HoCrO4 in I41/amd by r2SCAN+U => unit-cell volume (24 atoms) 310.6 Å³
Al3N2As in I-4m2 by HSE06 hybrid DFT => conventional cell volume 163.3 Å³, number of atoms in the cell 12
MoTiS4 in Pm by HSE06+D3(BJ) => volume of the unit cell 101.9 Å³, number of formula units Z 1, volume per atom 16.98 Å³
KAs4O6I in P6/mmm by DFT-LDA => volume of the conventional unit cell 208.6 Å³, number of formula units Z 1, volume per atom 17.38 Å³